Computed values

compound	space group	system	functional	density-of-states mass of the electrons in HSE06 [mₑ]
CaO9Sr2Ti3	P4/mmm	carriers: electrons	HSE06 with spin-orbit coupling where it matters, at 300 K	1.65
AlN2Y	Pmc21	-	HSE06 with spin-orbit coupling where it matters, at 300 K	0.34
GeSi7	P-43m	-	HSE06 with spin-orbit coupling where it matters, at 300 K	0.36
GeInSe	R-3m	carriers: electrons	HSE06 with spin-orbit coupling where it matters, at 300 K	0.08